formula	method	remark	result
monoclinic HfSe$_{3}$(001) grown on rhombohedral Al$_{2}$O$_{3}$(01$\bar{1}$2)	r²SCAN+rVV10	-	interfacial work of separation 0.43 J m⁻²; minimum interfacial distance 3.03 angstrom; interfacial dipole -0.41 eV
YAlO$_{3}$(100) (orthorhombic perovskite type)/CuZn(110) interface	r²SCAN+rVV10	this method failed a lab check: a work of adhesion's change between two substrates	interfacial work of separation 1.16 J m⁻²; interfacial work of adhesion (bounded above by 2γ of the metal) 1.16 J m⁻²; angle of contact 106 degrees
tetragonal CdGeAs$_{2}$(100) grown on tetragonal PdSe(001)	r²SCAN+rVV10	-	interfacial work of separation 1.08 J m⁻²; minimum interfacial distance 2.35 angstrom; interfacial dipole -0.456 eV
P63/mmc Ho(0001) on Pnma YScO3(110)	r²SCAN+rVV10	this method failed a lab check: work of separation	interfacial work of separation 2.20 J m⁻²
cubic CoAl(110) grown on rhombohedral Y$_{6}$WO$_{12}$(11$\bar{2}$0)	r²SCAN+rVV10	this method failed a lab check: work of separation	interfacial work of separation 1.13 J m⁻²
MoB$_{2}$(10$\bar{1}$4) (rhombohedral MoB$_{2}$ type)/CuAu(101) interface	r²SCAN+rVV10	-	interfacial work of separation 2.72 J m⁻²; interfacial work of adhesion (bounded above by 2γ of the metal) 2.72 J m⁻²; angle of contact 21 degrees; interlayer distance at the interface 1.81 angstrom
rhombohedral CaGa$_{2}$As$_{2}$(11$\bar{2}$0) grown on tetragonal AlGaAs$_{2}$(100) [zincblende (110)]	r²SCAN+rVV10	-	interfacial work of separation 0.99 J m⁻²; minimum interfacial distance 2.44 angstrom; interfacial dipole -0.75 eV
rhombohedral YOF(0001) grown on cubic GeTe(111)	r²SCAN+rVV10	-	interfacial work of separation 0.209 J m⁻²; minimum interfacial distance 2.80 angstrom; interfacial dipole -0.0918 eV
MgAl$_{2}$O$_{4}$(001) (spinel type)/Cu(111) interface	r²SCAN+rVV10	this method failed a lab check: a work of adhesion's change between two substrates	interfacial work of separation 0.72 J m⁻²; interfacial work of adhesion (bounded above by 2γ of the metal) 0.72 J m⁻²; angle of contact 128 degrees
cubic Si(100) grown on hexagonal MgTe(11$\bar{2}$0)	r²SCAN+rVV10	-	interfacial work of separation 1.24 J m⁻²; minimum interfacial distance 2.58 angstrom; interfacial dipole 0.53 eV
tetragonal AlInP$_{2}$(100) [zincblende (110)] grown on tetragonal Ga$_{2}$Te$_{5}$(121)	r²SCAN+rVV10	-	interfacial work of separation 0.596 J m⁻²; minimum interfacial distance 2.29 angstrom; interfacial dipole -0.216 eV
tetragonal Ca$_{4}$Sb$_{2}$O(001) grown on NaCl-type TmN(100)	r²SCAN+rVV10	-	interfacial work of separation 0.816 J m⁻²; minimum interfacial distance 2.57 angstrom; interfacial dipole 0.717 eV
Al$_{2}$SiO$_{5}$(101) (andalusite type)/Pd(001) interface	r²SCAN+rVV10	this method failed a lab check: a work of adhesion's change between two substrates	interfacial work of separation 1.02 J m⁻²; interfacial work of adhesion (bounded above by 2γ of the metal) 1.02 J m⁻²; angle of contact 121 degrees
CaF2-type NiSi$_{2}$(111) grown on tetragonal CuMnAs(100)	r²SCAN+rVV10	-	interfacial work of separation 2.13 J m⁻²; minimum interfacial distance 2.48 angstrom; work function of NiSi$_{2}$ minus that of CuMnAs 0.27 eV
tetragonal SrGa$_{4}$(101) grown on trigonal Ge$_{2}$Sb$_{2}$Te$_{5}$(0001)	r²SCAN+rVV10	this method failed a lab check: work of separation	interfacial work of separation 0.89 J m⁻²
P4/mmm TiAl(001) on Fm-3m CaF2(111)	r²SCAN+rVV10	this method failed a lab check: work of separation	interfacial work of separation 0.914 J m⁻²